Calculated properties

When Rh₅SnAs (P4/mmm) is calculated with DFT (r2SCAN), the convex hull distance ΔE_hull is 76 meV per atom, the crystal binding energy relative to isolated atoms is 5.08 eV/atom, the DOS at EF is 0.89 per eV per atom, the unenhanced Sommerfeld coefficient γ is 14.70 mJ/(mol K²), the mass density is 10.99 g/cm3 and the ΔHf (incl. SOC) is -0.311 eV/atom.
We ran DFT (r2SCAN) on Pu₂Rh₃Al (R-3m) and found that its convex hull distance ΔE_hull is 0.0 meV per atom, its crystal binding energy relative to isolated atoms is 5.24 eV/atom, its DOS at EF is 0.64 per eV per atom, its unenhanced Sommerfeld coefficient γ is 9.12 mJ/(mol K²), its mass density is 12.87 g/cm3 and its ΔHf (incl. SOC) is -0.862 eV/atom.
When Y₈CAs₃Te₃ (R-3m) is calculated with r²SCAN+rVV10, the convex hull distance ΔE_hull is 88 meV per atom, the crystal binding energy relative to isolated atoms is 5.37 eV/atom, the DOS at EF is 0.64 per eV per atom, the unenhanced Sommerfeld coefficient γ is 22.6 mJ/(mol K²), the mass density is 5.42 g/cm3 and the ΔHf (incl. SOC) is -1.424 eV/atom.
When MnAsO2 (P-1) is calculated with r²SCAN+U, the convex hull distance ΔE_hull is 245 meV per atom, the DOS at EF is 0.28 per eV per atom, the unenhanced Sommerfeld coefficient γ is 2.68 mJ/(mol K²) and the mass density is 5.38 g/cm3.
We ran DFT (r2SCAN) on Y₃Ni₂Ge₄ (C2/m) and found that its convex hull distance ΔE_hull is 6 meV per atom, its crystal binding energy relative to isolated atoms is 4.96 eV/atom, its DOS at EF is 0.44 per eV per atom, its unenhanced Sommerfeld coefficient γ is 9.27 mJ/(mol K²) and its mass density is 6.64 g/cm3.
When Cs₂BiTe₃ (Cmcm) is calculated with r²SCAN+rVV10, the convex hull distance ΔE_hull is 89 meV per atom, the crystal binding energy relative to isolated atoms is 2.71 eV/atom, the DOS at EF is 0.11 per eV per atom, the unenhanced Sommerfeld coefficient γ is 1.56 mJ/(mol K²), the mass density is 5.18 g/cm3 and the ΔHf (incl. SOC) is -0.746 eV/atom.
When CoPdSn₄ (R-3m) is calculated with DFT (r2SCAN), the convex hull distance ΔE_hull is 25 meV per atom, the crystal binding energy relative to isolated atoms is 3.79 eV/atom, the DOS at EF is 0.33 per eV per atom, the unenhanced Sommerfeld coefficient γ is 4.74 mJ/(mol K²), the mass density is 8.47 g/cm3 and the ΔHf (incl. SOC) is -0.141 eV/atom.
We ran DFT (r2SCAN) on NiAu₇ (Fm-3m) and found that its convex hull distance ΔE_hull is 73 meV per atom, its crystal binding energy relative to isolated atoms is 3.50 eV/atom, its DOS at EF is 0.34 per eV per atom, its unenhanced Sommerfeld coefficient γ is 6.40 mJ/(mol K²), its mass density is 17.84 g/cm3 and its ΔHf (incl. SOC) is 0.063 eV/atom.